Simulation summary

Within the Bethe-Salpeter equation for an X-ray absorption spectrum (on r2SCAN's bands), LiBH<sub>4</sub> phase III (element: Li) is found to have a BSE absorption cross-section at the first Li K-edge peak of 10.22 Mb.